We ran r²SCAN+rVV10 on the (112̄0) CsMnInCl₆ surface in No. 149 (13.1 Å thick film) and found that its E_vac − E_CBM is 3.82 eV.
When conduction electrons in SnGeTe₂ in No. 6 is calculated with HSE06 + SOC, the (S²σ/τ)_max at T = 600 K is 57 ×10¹⁰ W/(m K² s) and the (S²σ/τ)_max at T = 900 K is 120 ×10¹⁰ W/(m K² s).
When CrTi(PO₄)₃ in No. 1 is calculated with r²SCAN+U shifted to the HSE06 gap, the principal refractive index at 589 nm (axis inclined 31° to c) is 1.42, the principal refractive index at 589 nm (59° from b) is 1.38 and the principal refractive index at 589 nm (axis inclined 59° to c) is 1.45.
When LiCu₃O₂ in No. 3 is calculated with r²SCAN, the ΔHf is -0.83 eV atom⁻¹.
When I incorporated on the O site (IO) in a-O₀.₆₆₆₇Zr₀.₃₃₃₃ (arithmetic mean over sites) is calculated with r²SCAN (remark: the same calculation in HSE06 failed its lab check; a learned potential made the glass), the trap level Et − Ev (0/+) is 3.52 eV, the acceptor ionization energy (−/0) is 3.76 eV and the trap level Et − Ev (−/+) is 3.64 eV.
We ran vdW-DF3-opt2 on In₄PAsBiSb in No. 6 (remark: doubtful: it includes the strain energy of another functional's geometry) and found that its ΔHf is -0.05 eV atom⁻¹.
When a Te-site vacancy (VTe) in Mg₂TeS in No. 156 (growth conditions most conducive to defect formation) is calculated with r²SCAN+rVV10 with HSE06 band edges (remark: further charges may be stable), the defect formation energy at mid-gap is 0.93 eV.
We ran r²SCAN+rVV10 on Tl₃Sc₃US₈ in No. 166 and found that its U-site μ_spin magnitude (incl. SOC) is 1.71 Bohr magnetons.
When Cs₂NaMn(CN)₆ in No. 14 is calculated with r²SCAN, the electron DOS mass mde is 8.2 mₑ, the conduction band effective density of states Nc at 300 K is 5.9e+20 cm⁻³, the splitting between the lowest CB and the next like-spin CB is 0.00 eV, the ΔE from CBM to opposite-spin CBM is 2.52 eV, the hole mass is 13 mₑ and the mdh* is 4.9 mₑ.
We ran r²SCAN on Ba2BiIr3O12 in C2/m and found that its Vzz(Ba) is -10.8 ×10²¹ V/m², its EFG asymmetry (Ba) is 0.08, its absolute value of the nuclear quadrupole coupling constant of barium is 61.5 MHz, its position of the highest-frequency peak in the barium NQR spectrum is 30.8 MHz, its Vzz(Bi) is -29.8 ×10²¹ V/m² and its EFG asymmetry (Bi) is 0.04.
We ran PBEsol+DMFT on RhLi₂Ga in No. 123 and found that its maximum dynamically screened moment of a d shell in the paramagnetic state is 0.051 Bohr magnetons, its instantaneous d-shell moment (maximum over sites) is 1.081 Bohr magnetons and its ratio of the quasiparticle effective mass to the band mass is 1.068.
When Ga₂Te₂Se in No. 9 is calculated with r²SCAN and r²SCAN+rVV10, the n for E ∥ (θ = 68° from z, φ = 0° from x) is 2.793, the index of refraction for b-polarized light is 2.866 and the n for E ∥ (θ = 22° from z, φ = 180° from x) is 2.922.
We ran r²SCAN+rVV10 on a-Ti₀.₇₁Al₀.₂Nb₀.₀₉O₁.₉₄₅ (remark: a learned potential made the glass) and found that its dielectric constant (electronic part) is 5.10 and its relative permittivity εr (static) is 25.5.
We ran r²SCAN+rVV10 on K₂ThCl₆ in No. 189 and found that its crystallographic density Dx is 3.74 g/cm^3, its formation energy ΔEcp relative to the most competing phases is -39 meV/atom and its cohesive energy Ec is 4.27 eV atom⁻¹.
When ScAlN₂ in No. 115 (ε_biax = +2% in the (001) plane, all other strains zero) is calculated with HSE06, the calculated band-gap energy is 3.34 eV.
We ran r²SCAN on Ta₂Ni₃Pt₂ in No. 12 and found that its K0 is 255 GPa.
We ran r²SCAN on RbNiPu₂S₄ in No. 63 and found that its ρλ along the worst axis is 213 ×10⁻¹⁶ Ω m² and its spin polarization P of the electric current is 100 %.
When a-C₀.₇₇Si₀.₁₇N₀.₀₆ (density 2.705 g/cm³) is calculated with r²SCAN+rVV10 (remark: a learned potential made the glass), the modulus of elasticity in tension is 315.739 GPa, the mean coordination number ⟨r⟩ is 3.455, the average bond length d_avg is 1.630 Å, the formation energy is 0.417 eV atom⁻¹ and the pressure is 3.069 GPa.
When K₃BiP₂S₈ in No. 19 is calculated with r²SCAN+rVV10, the stiffness coefficient c44 is 7.8 GPa, the stiffness coefficient c55 is 5.7 GPa and the stiffness coefficient c66 is 9.1 GPa.
We ran r²SCAN on Co7Ni2Ir in C2/m and found that its 3d-projected electron count per Co site in the occupied bands is 7.7, its Co 3d-band center vs. EF (occupied states) is -2.94 eV, its 3d-projected electron count per Ni site in the occupied bands is 8.8, its Ni 3d-band center vs. EF (occupied states) is -2.41 eV, its 5d-projected electron count per Ir site in the occupied bands is 8.1 and its Ir 5d-band center vs. EF (occupied states) is -3.77 eV.
When Sr₂MgAl₃ in No. 8 is calculated with r²SCAN, the net magnetic moment μ is 0.00 μ_B/atom.
When MoSeTe in Pm is calculated with rVV10, the lowest zone-centre optic mode frequency (negative when imaginary) is 85.74 1/cm.
When heidornite (Na₂Ca₃B₅O₈(SO₄)₂(OH)₂Cl) is calculated with r²SCAN, the stiffness coefficient c46 is -0.8 GPa.
When Ba₂Ca₂P₂O in No. 139 is calculated with r²SCAN+rVV10, the pressure derivative of the band gap is -53.5 meV/GPa, the calculated dE_g/d ln V is 2.90 eV, the calculated dE_g^dir/d ln V is 2.90 eV and the hydrostatic bulk modulus is 54.1 GPa.
We ran r²SCAN on w-BAs (temperature: 300) and found that its c-axis κ_lat at 300 K from first-principles Boltzmann transport (r²SCAN) is 885.63 W/m-K. Experiment gives BAs (zincblende, F-43m) a thermal conductivity of 1300 W/(m K) (single crystal, 298 K, nearly defect-free).
We ran r²SCAN on Ce₂PuN₂Te₂ in No. 12 and found that its atomic volume is 24.2 Å3/atom.
When electrons in Li3RhH4 in Cmcm is calculated with HSE06 + SOC, the Seebeck coefficient α for a doping density of 1e+18/cm³ at 900 K is -454 μV/K, the Seebeck coefficient α for a doping density of 1e+19/cm³ at 900 K is -439 μV/K, the Seebeck coefficient α for a doping density of 1e+20/cm³ at 900 K is -253 μV/K and the Seebeck coefficient α for a doping density of 1e+21/cm³ at 900 K is -107 μV/K.
We ran r²SCAN on Ta₃B₂S in No. 194 and found that its CIELAB lightness L* is 75, its colour parameter a* is -1, its CIELAB b* (+ yellow, − blue) is 5 and its CIELAB chroma C* is 5.
We ran HSE06 on α-Ga₂O₃ in No. 167 and found that its BTE-calculated κ_latt in the direction of easiest heat flow at 300 K (DFT-HSE06) is 16.18 W/m-K.
When TaN in P-62m (at 300 K) is calculated with r²SCAN, the Λ_median of heat-carrying phonons is 350 nm, the median heat-carrier speed is 2.0 km s⁻¹ and the median relaxation time τ of the heat carriers is 140 ps.
When the (010) surface of C5H5CoN5O3 in P-1 (ending in N over H) is calculated with r²SCAN+rVV10, the out-of-plane displacement of outer nitrogen atoms (positive away from the slab centre) is 0.09 Å.
We ran WC on InSnSb in No. 186 and found that its atomic volume is 29.5 Å3/atom.